With r2SCAN with HSE06 band edges, we obtain for a Sr monovacancy in SrP2 in P21/c, #14 (2a (0, 0, 0), allowed μi giving the lowest defect ΔHf) (remark: further charges may be stable) a formation energy with the Fermi level at midgap of 1.24 eV.

Calculations on vanadium at the Zr position in K2NiF4-type Ba2ZrS4 (under the most favorable growth conditions for the defect) with r2SCAN+rVV10 with HSE06 band edges (remark: The perfect crystal gains by a distortion that a defect or a carrier set off in another calculation, so it is probably unstable at 0 K, and these numbers are for the undistorted form) yield a formation energy with the Fermi level at midgap of 0.64 eV.

Calculations on F at the O position in Ca2ZrTiSi2O10 in P-1, #2 (2i site, fractional coordinates 0.39, 0.24, 0.57, growth regime where this defect forms most readily) with r2SCAN with HSE06 band edges (remark: further charges may be stable) yield a formation energy with the Fermi level at midgap of -0.23 eV.

Calculations on an O monovacancy in Ca2PtSnO6 in P21/c, #14 (Wyck. 4e, frac. coords 0.14 0.2 0.45, defect's lowest-energy growth limit) with r2SCAN with HSE06 band edges yield a formation energy with the Fermi level at midgap of 2.20 eV.

Calculations on a Ge antisite on the Se site in Al2GeSe in I-42d, #122 (under the most favorable growth conditions for the defect) with r2SCAN with HSE06 band edges (remark: further charges may be stable) yield a formation energy with the Fermi level at midgap of 1.09 eV.

Calculations on F at the O position in BaNiO2 in Cmcm, #63 (under the most favorable growth conditions for the defect) with r2SCAN with HSE06 band edges yield a formation energy with the Fermi level at midgap of 1.78 eV.

Calculations on Br on O's site in Rb2(OH)Br in P21/m (in the growth that favours it most) with r2SCAN+rVV10 with HSE06 band edges yield a formation energy with the Fermi level at midgap of 2.99 eV.

Calculations on N at the Si position in Ca2Mg2GeSi in P4mm, #99 (under the most favorable growth conditions for the defect) with r2SCAN with HSE06 band edges yield a formation energy with the Fermi level at midgap of 1.79 eV.

With r2SCAN with HSE06 band edges, we obtain for F on O's site in SrCa2O3 in P-3m1 (site 1b at 0 0 0.5, in the growth that favours it most) a formation energy with the Fermi level at midgap of -0.92 eV.

Calculations on Mg at the Al position in anorthite (CaAl2Si2O8) in P-1, #2 (2i site, fractional coordinates 0.02, 0.78, 0.56, growth regime where this defect forms most readily) with r2SCAN with HSE06 band edges (remark: further charges may be stable) yield a formation energy with the Fermi level at midgap of 0.69 eV.

With r2SCAN with HSE06 band edges, we obtain for Ti at the Ta position in TaVO5 in P21/c, #14 (Wyck. 4e, frac. coords 0.44 0.75 0.8, defect's lowest-energy growth limit) a formation energy with the Fermi level at midgap of 1.00 eV.

Calculations on interstitial Li in monoclinic Y2O3 in C2/m (in the growth that favours it most) with r2SCAN with HSE06 band edges (remark: further charges may be stable) yield a formation energy with the Fermi level at midgap of -0.53 eV.

With r2SCAN with HSE06 band edges, we obtain for an interstitial Mo atom in Si2ON2 in Cmc21, #36 (under the most favorable growth conditions for the defect) (remark: further charges may be stable) a formation energy with the Fermi level at midgap of 6.50 eV.

With r2SCAN with HSE06 band edges, we obtain for interstitial H in alpha-CaAlF5 in C2/c (in the growth that favours it most) a formation energy with the Fermi level at midgap of 1.55 eV.

Calculations on an In monovacancy in InGaAlSb3 in Imm2, #44 (under the most favorable growth conditions for the defect) with r2SCAN+rVV10 with HSE06 band edges (remark: further charges may be stable) yield a formation energy with the Fermi level at midgap of 1.78 eV.

Calculations on a Ba self-interstitial in LiBaAs in P-6m2, #187 (under the most favorable growth conditions for the defect) with r2SCAN+rVV10 with HSE06 band edges (remark: further charges may be stable) yield a formation energy with the Fermi level at midgap of 2.34 eV.

Calculations on a Si antisite on the Zn site in Zn2SiO4 in I-42d, #122 (under the most favorable growth conditions for the defect) with r2SCAN with HSE06 band edges (remark: further charges may be stable) yield a formation energy with the Fermi level at midgap of 0.23 eV.

With r2SCAN with HSE06 band edges, we obtain for interstitial H in Cu3PSe2S2 in Pmn21 (in the growth that favours it most) a formation energy with the Fermi level at midgap of 1.71 eV.

With r2SCAN+rVV10 with HSE06 band edges, we obtain for N on Se's site in Al2Se3 in Cc (site 4a at 0.16 0.08 0.38, in the growth that favours it most) (remark: further charges may be stable) a formation energy with the Fermi level at midgap of 1.06 eV.

With r2SCAN with HSE06 band edges, we obtain for Si at the Al position in Al7BN8 in Cm, #8 (2a (0.52, 0, 0.0), allowed μi giving the lowest defect ΔHf) a formation energy with the Fermi level at midgap of -0.65 eV.

With r2SCAN+rVV10 with HSE06 band edges, we obtain for Sn vacancy in Ag2SnTe2Se in Cmc21 (in the growth that favours it most) a formation energy with the Fermi level at midgap of 0.96 eV.

With r2SCAN with HSE06 band edges, we obtain for Er on In's site in In2TiO5 in Pnma (site 4c at 0.1 0.25 0.08, in the growth that favours it most) (remark: further charges may be stable) a formation energy with the Fermi level at midgap of 0.20 eV.

With r2SCAN with HSE06 band edges, we obtain for N at the P position in Au3SnP7 in P21/m, #11 (4f (0.17, 0.08, 0.83), growth limit minimizing the defect's ΔHf) a formation energy with the Fermi level at midgap of 1.71 eV.

Calculations on an interstitial H atom in lutetium aluminum garnet (Lu3Al5O12) (under the most favorable growth conditions for the defect) with r2SCAN with HSE06 band edges yield a formation energy with the Fermi level at midgap of 1.42 eV.

With r2SCAN with HSE06 band edges, we obtain for N at the O position in Cs3LiTi7O16 in P1, #1 (1a (0.45, 0.33, 0.58), allowed μi giving the lowest defect ΔHf) (remark: further charges may be stable) a formation energy with the Fermi level at midgap of 1.78 eV.

With r2SCAN with HSE06 band edges, we obtain for a F self-interstitial in BaSr3F8 in Pm-3m, #221 (under the most favorable growth conditions for the defect) a formation energy with the Fermi level at midgap of -1.20 eV.

With r2SCAN with HSE06 band edges, we obtain for a Ba monovacancy in BaTa2O6 in P-31m, #162 (under the most favorable growth conditions for the defect) a formation energy with the Fermi level at midgap of 1.06 eV.

Calculations on a Te antisite on the S site in Mg2TeS in P3m1, #156 (under the most favorable growth conditions for the defect) with r2SCAN+rVV10 with HSE06 band edges (remark: Its formation energy is below zero at every Fermi level, so either the crystal takes up this defect in bulk, or a competing phase that would limit it isn't listed) yield a formation energy with the Fermi level at midgap of -0.35 eV.

Calculations on As vacancy in As2Se2S in C2/m (site 4i at 0.11 0 0.42, in the growth that favours it most) with r2SCAN+rVV10 with HSE06 band edges (remark: further charges may be stable) yield a formation energy with the Fermi level at midgap of 0.24 eV.

With r2SCAN with HSE06 band edges, we obtain for Sb on S's site in CoSbS3 in Pnma (site 4c at 0.5 0.25 0.6, in the growth that favours it most) (remark: further charges may be stable) a formation energy with the Fermi level at midgap of 1.94 eV.

Calculations on N on O's site in AgCuGa2O4 in P-6m2 (site 2g at 0 0 0.18, in the growth that favours it most) with r2SCAN with HSE06 band edges (remark: further charges may be stable) yield a formation energy with the Fermi level at midgap of 3.47 eV.

With r2SCAN+rVV10 with HSE06 band edges, we obtain for Zn on Mg's site in MgZnSe2 in Pmn21 (in the growth that favours it most) a formation energy with the Fermi level at midgap of 0.00 eV.